DFT results

Co3Al2Si3O12 in Ia-3d by optB88-vdW → elastic constant C33 296 GPa, elastic constant C44 85.1 GPa, elastic constant C66 85.1 GPa
Cs2GeI4 in I4/mmm by GGA-PBEsol → elastic constant C33 27.03 GPa, elastic constant C44 2.36 GPa, Poisson's ratio (Hill average) 0.316
Co2ZrGe2 in I4/mmm by LDA → elastic constant C33 310.0 GPa, elastic constant C44 97.34 GPa, Poisson's ratio (Hill average) 0.286, longitudinal speed of sound in a polycrystal 6.041 km/s, transverse speed of sound in a polycrystal 3.305 km/s, elastic Debye temperature 458.3 K
K2RhO2F in P-3m1 by GGA-PBEsol → elastic constant C33 151.7 GPa, elastic constant C44 49.39 GPa, Poisson's ratio (Hill average) 0.258, longitudinal speed of sound in a polycrystal 6.006 km/s, transverse speed of sound in a polycrystal 3.432 km/s, elastic Debye temperature 474.7 K
InSnSb2 in R-3m by GGA-PBEsol → elastic constant C33 73.21 GPa, elastic constant C44 37.95 GPa, Poisson's ratio (Hill average) 0.333, longitudinal speed of sound in a polycrystal 3.494 km/s, transverse speed of sound in a polycrystal 1.749 km/s, elastic Debye temperature 192.8 K
Ba2Mg2P2O in I4/mmm by GGA-PBEsol → elastic constant C33 64.77 GPa, elastic constant C44 21.78 GPa, Poisson's ratio (Hill average) 0.206, longitudinal speed of sound in a polycrystal 4.562 km/s, transverse speed of sound in a polycrystal 2.776 km/s, elastic Debye temperature 326.7 K
Ti5V3Al2N6 in P3m1 by GGA-PBEsol → elastic constant C33 387.9 GPa, elastic constant C44 161.2 GPa, Poisson's ratio (Hill average) 0.220
NbTi2Si2C5 in P3m1 by r²SCAN → elastic constant C33 317.0 GPa, elastic constant C44 47.62 GPa, Poisson's ratio (Hill average) 0.324, longitudinal speed of sound in a polycrystal 8.364 km/s, transverse speed of sound in a polycrystal 4.271 km/s, elastic Debye temperature 618.4 K